I3Lu2N2Y in C2/m; HSE06 hybrid DFT; calculated band gap: 2.22 eV
Br5Fr4Tl in R-3m; HSE06 hybrid DFT; calculated band gap: 3.92 eV
CsCl-type BrCs, at 2 gigapascals; PBE0; calculated band gap: 6.51 eV; vs expt.: BrCs (CsCl type, Pm-3m) at ambient pressure: band gap 7.3 eV (mostly low-temperature values)
BN2NaRb2 in I4/mmm; HSE06 hybrid DFT; calculated band gap: 1.30 eV
O4SnTlV in R3m; HSE06 hybrid DFT; calculated band gap: 3.40 eV
MoBe12 in I4/mmm; r2SCAN meta-GGA; calculated band gap: 0.00 eV; vs expt.: band gap 0 eV (metallic, no gap)
CdCs2Se4Zr in Fddd; r2SCAN meta-GGA; calculated band gap: 2.75 eV
Al2AsSb in P-4m2, -0.75% (001) biaxial strain; r2SCAN meta-GGA; calculated band gap: 1.06 eV